Calculated properties

ReMoS3Te (P3m1, no. 156) by r2SCAN+D3(BJ) → lowest zone-center optical phonon frequency (negative if imaginary) 25.79 cm^-1
HfPtPdAu (I-4m2, no. 119), on the lattice of HfPtPdCu by HSE06 → lowest zone-center optical phonon frequency (negative if imaginary) 131.4 cm^-1
SiSSe (C2/m, no. 12), -1.5% biaxial strain in the (001) plane by HSE06+D3 → lowest zone-center optical phonon frequency (negative if imaginary) 49.63 cm^-1
KAgF6 (R-3m, no. 166) by r2SCAN+D4 → lowest zone-center optical phonon frequency (negative if imaginary) -53.06 cm^-1, mean electronic dielectric constant ε_∞ 2.806, directionally averaged long-wavelength refractive index 1.675
KLuTe2 (R-3m, no. 166) by PET-OMAD-S+D3(BJ) (machine-learned potential) → lowest zone-center optical phonon frequency (negative if imaginary) 89.72 cm^-1
epsilon-Fe, +0.75% biaxial strain in the (11-20) plane by PET-OMat-S (machine-learned potential) → lowest zone-center optical phonon frequency (negative if imaginary) 235.4 cm^-1
Mo7Al (Cmmm) by PET-OMat-S (machine-learned potential) → lowest zone-center optical phonon frequency (negative if imaginary) 129.7 cm^-1
Sn2GeSe6 (R-3) by r2SCAN+D3(BJ) → lowest zone-center optical phonon frequency (negative if imaginary) 60.35 cm^-1